formula; space group; system; functional; magnetic moment [μB/atom]
Zn3FeHf4; P4/mmm; spins ferromagnetic; r2SCAN meta-GGA; 0.1
Gd3CsNa2S6; C2/m; -; DFT (PBEsol); 1.8
VInF3; C2/m; -; r2SCAN+U+rVV10; 0.0
Y2Ti2O5S2; I4/mmm; -; r2SCAN+rVV10; 0.0